First-principles data

Crystal, Symmetry, Case, Method, Remark, Result, observed
CuAsF5, "C2/c, no. 15", -, r2SCAN+rVV10 and HSE06, -, static dielectric constant 8.5, -
monoclinic HfO2, -, tantalum–carbon complex (TaHf–CO), DFT-r2SCAN, -, metastable transition level above valence band (+2/+1) 2.00 eV; metastable transition level above valence band (+1/0) 1.69 eV; metastable transition level above valence band (0/-1) 1.92 eV, -
CaGeN2(001) on a BaTe3(001) substrate, -, -, r2SCAN+rVV10, -, work of separation 1.19 J/m²; shortest distance across 2.09 Å; interface dipole -1.50 eV, -
Zn3ZrO5, "Pc, no. 7", -, DFT-r2SCAN, -, density 5.43 g/cm³; energy above competing phases 172 meV/atom; cohesive energy 4.87 eV/atom, -
MgSiPAs, "I212121, no. 24", -, PET-MAD-S 1.6 (machine-learned potential), -, bulk modulus 66 GPa, -
KSr(BH4)3, "Pna21, no. 33", -, DFT-r2SCAN, -, energy above hull 0.0 meV/atom; cohesive energy 3.34 eV/atom; density 1.54 g/cm³, -
LaCu4In, F-43m, "+2% biaxial strain in the (001) plane, other dimensions held", DFT-PBEsol, without LO-TO splitting, highest zone-center phonon frequency 206 cm⁻¹, -
Ge3Se4(010) slab, "C2/m, no. 12", d_slab = 3.7 Å, DFT-r2SCAN, doubtful, density of states within about 0.2 eV of the Fermi level 0.274 states/eV per atom, -
Mg7Zr2, P-31m, -, DFT-r2SCAN, -, states at the Fermi level 0.47 per eV per atom, -
KGdAu2Sb2, "P-3m1, no. 164", -, r2SCAN+rVV10, -, magnetisation 0.50 T; spin polarisation at Fermi level 48 %, -
ordered InAs0.75P0.25, "Pmm2, no. 25", -, r2SCAN+rVV10, -, shear modulus 30 GPa; Young's modulus 77 GPa, -
Mn3HF5, "Cmmm, no. 65", -, r2SCAN+U, -, shear modulus 29 GPa; Young's modulus 78 GPa, -
Zn(0001) deposited on scheelite-type SrMoO4(112), -, -, r2SCAN+rVV10, -, spacing 1.98 Å, -
Ag8CuF6, "P-1, no. 2", -, DFT-r2SCAN, -, site moments (Cu) 0.74 μB, -
Ni2ZnP, "Pnma, no. 62", -, DFT-r2SCAN, -, formation energy -0.39 eV per atom, -
Cs3ZnH5, "I4/mcm, no. 140", "zinc interstitial (Zn_{i}), chemical potential limit: equilibrium with host decomposition phases", r2SCAN with HSE06 band edges, further charges may be stable, formation energy with Fermi level in mid gap 1.93 eV, -
Sc4In2O9, "P-3c1, no. 165", "oxygen interstitial (O_{i}), growth conditions giving the lowest defect formation energy", r2SCAN with HSE06 band edges, -, formation energy with Fermi level at valence band top (charge +2) 1.16 eV; formation energy with Fermi level at valence band top (charge +1) 1.52 eV; formation energy with Fermi level at valence band top (charge 0) 2.40 eV; formation energy with Fermi level at valence band top (charge -1) 5.45 eV; formation energy with Fermi level at valence band top (charge -2) 8.03 eV, -
MgNiGe, "Pnma, no. 62", -, DFT-r2SCAN, -, mean linear thermal expansion (100 K) 8.4 ppm/K; mean linear thermal expansion (200 K) 12.9 ppm/K; mean linear thermal expansion (300 K) 14.2 ppm/K; mean linear thermal expansion (400 K) 14.7 ppm/K; mean linear thermal expansion (500 K) 14.9 ppm/K; mean linear thermal expansion (700 K) 15.2 ppm/K, -
TiAs2O7, "C2/c, no. 15", -, DFT-r2SCAN, -, vibrational free energy (50 K) 79 meV/atom; vibrational free energy (100 K) 77 meV/atom; vibrational free energy (200 K) 69 meV/atom; vibrational free energy (298 K) 54 meV/atom; vibrational free energy (600 K) -25 meV/atom; vibrational free energy (1000 K) -183 meV/atom, -
NaCuO, "I4/mmm, no. 139", positive charge carriers (holes), r2SCAN+SOC, "The holes are so heavy that they may hop rather than move in bands, which the calculation assumes", Seebeck coefficient at 600 K (doping 1e+18 per cm³) 833 μV/K; Seebeck coefficient at 600 K (doping 1e+19 per cm³) 635 μV/K; Seebeck coefficient at 600 K (doping 1e+20 per cm³) 437 μV/K; Seebeck coefficient at 600 K (doping 1e+21 per cm³) 245 μV/K, -
Lu5Ru2O12, "C2/m, no. 12", -, DFT-r2SCAN, -, elastic constant (C46) 9.8 GPa, -
a-Si33.4Ca6.8O31.6N28.1, -, -, DFT-r2SCAN, a learned potential made the glass, static dielectric constant 7.959, -
zinc-blende AlAs, -, -, DFT-PBEsol, -, largest longitudinal piezoelectric stress coefficient 0.06 C/m²; largest longitudinal piezoelectric strain coefficient 0.6 pC/N; largest longitudinal piezoelectric voltage coefficient 5.96 mV m/N; largest piezoelectric shear coefficient 1.1 pC/N; hydrostatic piezoelectric coefficient 0.0 pC/N; largest coupling of a longitudinal thickness vibration 0.0 %, -
Y3RhPt2InSn2, "Amm2, no. 38", -, DFT-r2SCAN, -, interband ε2 (3 eV) 17; interband ε2 (5 eV) 8.4, -
RbLiHfS3, "Cmcm, no. 63", "niobium-for-hafnium substitution (NbHf), growth conditions giving the lowest defect formation energy", r2SCAN with HSE06 band edges, -, formation energy with Fermi level at valence band top (charge +1) -0.18 eV; formation energy with Fermi level at valence band top (charge 0) 1.25 eV; formation energy with Fermi level at valence band top (charge -1) 3.10 eV; formation energy with Fermi level at valence band top (charge -2) 5.57 eV; formation energy with Fermi level at valence band top (charge -3) 9.03 eV, -
CePu4O10, "I4/mmm, no. 139", -, r2SCAN shifted to the HSE06 gap, -, refractive index at long wavelengths 2.33; electronic permittivity 5.45; refractive index at 589 nm 2.45; birefringence at long wavelengths 0.050; birefringence at 589 nm 0.065; Abbe number 12, -
BaHfOS2, "P4/mmm, no. 123", -, DFT-r2SCAN, -, distance to the next valence band 0.00 eV, -
V2Ni4Al3Ga3, "I4/mmm, no. 139", -, DFT-r2SCAN, -, calculated band gap 0.00 eV, -
YSc2AuO, P4/mmm, -, DFT-r2SCAN, -, plasma frequency 2.65 eV; rms Fermi velocity 2.51 ×10⁵ m/s; resistivity times mean free path 19.5 ×10⁻¹⁶ Ω m²; lowest plasma frequency 2.59 eV; highest plasma frequency 2.77 eV; resistivity times mean free path along best axis 18.8 ×10⁻¹⁶ Ω m², -
Mg3Zr2, R-3m, -, DFT-r2SCAN, -, interband ε2 (3 eV) 9.9; interband ε2 (5 eV) 3.2, -
chalcopyrite AgInSe2, "I-42d, no. 122", "arsenic-for-selenium substitution (AsSe), 1/20 substitution", HISS, doubtful, calculated widest gap near the Fermi level 0.828 eV; calculated gap between filled and empty levels 0.828 eV; net spin moment of the cell 1 μB, "undoped AgInSe2 (chalcopyrite, I-42d): band gap 1.24 eV (300 K)"
Rb3GaCl6, "Cmc21, no. 36", -, r2SCAN+rVV10, -, energy above hull 73 meV/atom; cohesive energy 3.26 eV/atom; density 2.80 g/cm³, -